Computed values

Q: What does r²SCAN give for Rh3PdGa4 (Pmmm)?
A: The principal EFG component V_zz at the Pd site is 2.68 ×10²¹ V/m², the Pd quadrupolar asymmetry parameter η_Q is 0.02, the size of the Pd NMR quadrupolar coupling C_Q is 42.8 MHz and the highest nuclear quadrupole resonance frequency of palladium is 12.8 MHz.

Task: estimate the r²SCAN result for orthorhombic AlHf2O3 (Cmcm, orthorhombic).
Answer: ρ_calc 7.97 g/cm³, E_compound − E_competing phases 105 meV/atom, cohesive energy E_c 7.01 eV atom⁻¹ and Fermi-level density of states 0.12 per eV per atom

Task: estimate the r²SCAN result for orthorhombic Ca3GaAs3 (Pnma, orthorhombic).
Answer: elastic stiffness constant C11 82.5 GPa, elastic stiffness constant C12 32.3 GPa, elastic stiffness constant C13 29.1 GPa, elastic stiffness constant C22 111 GPa, elastic stiffness constant C23 27.3 GPa and elastic stiffness constant C33 80.6 GPa

Q: What does r²SCAN give for amorphous Al40Mg31Si29 oxide (remark: a learned potential made the glass)?
A: The DC dielectric constant is 7.930.

Task: estimate the r2SCAN+rVV10 result for a random alloy of Pb0.733Rh0.267Se (Fm-3m) (remark: The cell didn't keep the structure that is given, since its atoms moved up to 1.4 Å from their sites and it was strained by 7%, so its values are those of a distorted form).
Answer: enthalpy of formation -0.4 eV atom⁻¹

Q: What does r2SCAN+U give for trigonal PbCoPuO6 (P-31c, trigonal)?
A: The largest sphere-integrated spin magnetisation is 1.34 μ_B.

Q: What does r²SCAN give for cubic MgZrCoIr (F-43m, cubic)?
A: The G is 65.8 GPa, the modulus of elasticity in tension is 172 GPa, the Poisson's ratio is 0.30, the ρ_calc is 9.65 g/cm³, the bulk modulus of elasticity is 146 GPa and the universal anisotropic index is 0.31.

Task: estimate the r²SCAN result for a self-trapped hole (STH) in cubic ordered GaAs0.875P0.125 (F-43m, cubic) (remark: no self-trapped carrier was found).
Answer: self-trapping energy 0.00 eV

Task: estimate the r2SCAN+U result for Li3Al2CrO6 (C2/m).
Answer: mean atomic volume 8 Å³ per atom

Task: estimate the r2SCAN shifted to the HSE06 gap result for orthorhombic Li2MnSiSe4 (Pmn2_1, orthorhombic).
Answer: refractive index n_a at 589 nm 2.32, refractive index n along [010] at λ = 589 nm 2.27 and n (E ∥ c, λ = 589 nm) 2.32

Q: What does r²SCAN give for rhombohedral LiNpSe2 (R-3m, rhombohedral)?
A: The in-plane electron effective mass m*_ab is 0.29 m_e and the electron effective mass along c is 0.53 m_e.

Task: estimate the r2SCAN+rVV10 result for rhombohedral Cs5CuBi2 (R-3m, rhombohedral).
Answer: calculated band gap 0.9 eV